DFT results

Within r²SCAN+rVV10 shifted to the HSE06 gap, Ga3Bi5Cl12 in R-3c is found to have an ordinary-ray index of refraction at a wavelength of 589 nm of 2.49 and an index of refraction along c at a wavelength of 589 nm of 2.85.
Within DFT (r2SCAN), NaRbO in P4/nmm (at 300 kelvin) is found to have a frequency ω at which the normalized cumulative κL reaches 50% of 89 cm^-1 and a frequency ω at which the normalized cumulative κL reaches 90% of 268 cm^-1.